ordered Hg0.5Zn0.5S in #160 was studied in G0W0 with the Wannier-Mott model (from r²SCAN) (remark: with the binding by the Wannier-Mott model), where its theoretical optical gap E_opt from G_0W_0 plus the Bethe-Salpeter equation equals 1.47 eV and its lowest direct excitonic transition energy from G₀W₀ and the Bethe–Salpeter equation equals 1.47 eV.

orthorhombic Sr2Si was studied in G0W0 with the Wannier-Mott model (from r²SCAN) (remark: with the binding by the Wannier-Mott model), where its theoretical optical gap E_opt from G_0W_0 plus the Bethe-Salpeter equation equals 0.92 eV and its lowest direct excitonic transition energy from G₀W₀ and the Bethe–Salpeter equation equals 0.92 eV.